Simulation summary

DFT (r2SCAN) gives orthorhombic intermetallic Nb₅Ir₇ [#25] an absorption of a small sphere in water (400 to 700 nm) of 9.4 μm²/μm³ and an absorption of a small sphere in water (700 to 1350 nm) of 3.7 μm²/μm³.
PBEsol+D3(BJ) gives orthorhombic Cu2 Rb2 S1 Te1 [#38] (+3% [010] uniaxial strain) a theoretical smallest direct gap of 1.436 eV.
DFT (r2SCAN) gives orthorhombic Ba₂InGaO₅ (barium indium gallium oxide) [#74] a largest Pockels coefficient of 0.00 pm/V, a largest n3r of 0.00 pm/V and a largest n3r over the permittivity along the field of 0.00 pm/V.
hybrid DFT (HSE06) gives rhombohedral intermetallic Ni₅Pd [#155] a lowest optical phonon at the zone centre (negative if imaginary) of 107.9 cm⁻¹.
r2SCAN+rVV10 predicts that orthorhombic Tl₂Cu₂SnS₄ (thallium copper tin sulfide) [#72] has a bulk modulus of 42 GPa.
HSE12s predicts that tetragonal intermetallic TaVRu₂ [#123] has a lowest optical phonon at the zone centre (negative if imaginary) of 120.8 cm⁻¹.
r2SCAN+rVV10 predicts that monoclinic La₅Np₂S₁₂ (lanthanum neptunium sulfide) [#12] has a magnetisation of 0.11 T.
r2SCAN+D4 gives rhombohedral LaBiAl₂O₆ (lanthanum bismuth aluminum oxide) [#146] (+3% isotropic strain within the (0001) plane) a volume of 11.4 Å³ per atom.
optPBE-vdW predicts that orthorhombic black P ([100]–[001] shear strain: +1.5%) has a lowest optical phonon at the zone centre (negative if imaginary) of 133.4 cm⁻¹.
r2SCAN+rVV10 with HSE06 band edges gives As(Se) in triclinic As2 Se3 [#2] (2i site at (0.23, 0.38, 0.24)) a zero phonon line (electron capture at charge 0) of 1.01 eV, a relaxation energy (electron capture at charge 0) of 0.25 eV, a mean phonon energy (electron capture at charge 0) of 14 meV, a lower bound on the Huang Rhys factor (electron capture at charge 0) of 18.1, a classical barrier to nonradiative capture (electron capture at charge 0) of 0.56 eV and an emission peak if radiative (electron capture at charge 0) of 0.75 eV.
r2SCAN+rVV10 gives monoclinic Na₃Sm₂TbTe₆ (sodium samarium terbium telluride) [#12] an electron mass (along b) of 0.39 m_e, an electron mass (along a) of 0.39 m_e and an electron mass (normal to the ab plane) of 0.59 m_e.
HSE06 + spin-orbit coupling gives hole carriers in double perovskite Sr₂AlTaO₆ a Seebeck coefficient at 900 K (doping 1e+18 per cm³) of 836 μV/K, a Seebeck coefficient at 900 K (doping 1e+19 per cm³) of 638 μV/K, a Seebeck coefficient at 900 K (doping 1e+20 per cm³) of 440 μV/K and a Seebeck coefficient at 900 K (doping 1e+21 per cm³) of 243 μV/K.
DFT (r2SCAN) gives hexagonal TaV₂InC₂ (tantalum vanadium indium carbide) [#194] an elastic constant (C11) of 368 GPa, an elastic constant (C12) of 76.0 GPa, an elastic constant (C13) of 103 GPa, an elastic constant (C33) of 326 GPa and an elastic constant (C44) of 115 GPa.
PET-MAD-S 1.6 (machine-learned potential) predicts that hexagonal intermetallic V₂Ru₃Ir₃ [#187] has a lowest optical phonon at the zone centre (negative if imaginary) of 74.98 cm⁻¹.
DFT (r2SCAN) gives orthorhombic intermetallic TaVMo₆ [#65] a field gradient Vzz (Ta) of 1.16 ×10²¹ V/m², a field gradient's asymmetry (Ta) of 0.20, a quadrupole coupling size (Ta) of 89.0 MHz, a highest NQR line (Ta) of 19.0 MHz, a field gradient Vzz (V) of -0.58 ×10²¹ V/m² and a field gradient's asymmetry (V) of 0.46.
r2SCAN+U predicts that cubic Sr₂ZnFeO₆ (strontium zinc iron oxide) [#225] has a mean Bader charge (Sr) of 1.64 e, a mean Bader charge (Zn) of 1.46 e, a mean Bader charge (Fe) of 1.99 e and a mean Bader charge (O) of -1.12 e.
hybrid DFT (HSE06) predicts that monoclinic O1 S2 Y2(100) surface [#14] (outermost layer S, subsurface Y, from the bulk band edges) has a surface ionization energy of 5.66 eV.
hybrid DFT (HSE06) gives Mo(Y) in orthorhombic Y₂Mo₃O₁₂ (yttrium molybdenum oxide) [#32] (Wyck. 4c, x/a = 0.19, y/b = 0.5, z/c = 0.47) a transition level above valence band (+3/+2) of 1.01 eV, a transition level below conduction band (+3/+2) of 4.02 eV, a transition level above valence band (+2/+1) of 1.83 eV, a transition level below conduction band (+2/+1) of 3.20 eV, a transition level above valence band (+1/0) of 3.30 eV and a transition level below conduction band (+1/0) of 1.73 eV.
DFT (r2SCAN) predicts that monoclinic As4 Ni2 Pd2 Ti1 Zr2 [#6] has a plasma frequency of 1.13 eV, a rms Fermi velocity of 2.30 ×10⁵ m/s, a resistivity times mean free path of 98.5 ×10⁻¹⁶ Ω m², a lowest plasma frequency of 0.92 eV, a highest plasma frequency of 1.27 eV and a resistivity times mean free path along best axis of 76.9 ×10⁻¹⁶ Ω m².
r2SCANh predicts that Sn15SiS32 [R-3m] has a formation energy of -0.49 eV per atom.
DFT (PBEsol) gives monoclinic intermetallic Au₈Ag₃ [#12] ((001) biaxial strain, ε∥ = +3%, ε⊥ = 0) a density of states within about 0.4 eV of the Fermi level of 0.277 states/eV per atom, an energy relative to the unstrained cell of 28.77 meV/atom and a mean in-plane stress, positive in tension of 8.182 GPa.
PET-MAD-S 1.6 (machine-learned potential) gives trigonal Al1 As2 In5 N4 [#156] a shear modulus (Hill average) of 39.51 GPa, a Young's modulus (Hill average) of 104.8 GPa, an elastic constant C11 of 153.8 GPa, an elastic constant C12 of 72.21 GPa, an elastic constant C13 of 67.45 GPa and an elastic constant C33 of 181.7 GPa.
DFT (r2SCAN) predicts that tetragonal YTa₂Si₂ (yttrium tantalum silicide) [#139] has a states at the Fermi level per eV per atom of its element (Y 4d) of 0.50, a states at the Fermi level per eV per atom of its element (Ta 5d) of 0.41 and a states at the Fermi level per eV per atom of its element (Si 3p) of 0.060.
r2SCAN+rVV10 predicts that the Hf₃Al₃C₅(0001)/Ta₂O₅(100) interface has a shortest distance across of 1.81 Å and an interface dipole of -0.54 eV.
N12 gives the (010) surface of Sr3Mg2Au3Sn [Amm2] (20.2 Å film) a density of states within about 0.2 eV of the Fermi level of 0.605 states/eV per atom.
M06-SX gives rhombohedral CdLa₂VO₆ (cadmium lanthanum vanadium oxide) [#148] a theoretical band gap of 3.49 eV.
DFT (PBEsol) predicts that the (10-10) surface of Mg3RhAg2 [P-3m1] (3.9 Å film) has a theoretical band gap of 0.00 eV.
r2SCAN + spin-orbit coupling predicts that hole carriers in monoclinic Ge1 Sc2 Te4 [#12] (remark: The undoped crystal's own electrons and holes change the coefficient by 10 μV/K or more up to 10¹⁹ per cm³ at 600 K and up to 10²⁰ at 900 K, and the second set's often at heavier doping and lower temperature too. Those values, of which some even have their sign reversed, hang on the gap, and on giving electrons and holes the same relaxation time. r2SCAN usually makes a gap too narrow. HSE06 gives these bands a gap of 0.66 eV) has a highest power factor over relaxation time (300 K) of 7.2 ×10¹⁰ W/(m K² s), a highest power factor over relaxation time (600 K) of 23 ×10¹⁰ W/(m K² s) and a highest power factor over relaxation time (900 K) of 40 ×10¹⁰ W/(m K² s).
DFT (r2SCAN) gives rhombohedral B1 C3 N1 [#160] a volume of 5.8 Å³ per atom.
r2SCAN+rVV10 predicts that rhombohedral B2 O3 [#167] has an electron density of states mass of 0.74 m_e, an effective density of conduction states at 300 K of 1.6e+19 per cm³, a distance to the next conduction band of 1.65 eV, a hole mass of 1.9 m_e, a hole density of states mass of 11 m_e and an effective density of valence states at 300 K of 8.7e+20 per cm³.
PET-OMat-S (machine-learned potential) predicts that ScGaAlN3 [P3m1] (-1% uniaxial strain along [1-100]) has an energy relative to the unstrained cell of 1.009 meV/atom and a uniaxial stress, positive in tension of -3.408 GPa.
r2SCAN with HSE06 band edges predicts that Hᵢ in trigonal I6 Li2 O18 Pt1 [#143] (remark: further charges may be stable) has a zero phonon line (hole capture at charge 0) of 2.31 eV, a relaxation energy (hole capture at charge 0) of 1.01 eV, a mean phonon energy (hole capture at charge 0) of 59 meV, a lower bound on the Huang Rhys factor (hole capture at charge 0) of 17.2, a classical barrier to nonradiative capture (hole capture at charge 0) of 0.42 eV and an emission peak if radiative (hole capture at charge 0) of 1.30 eV.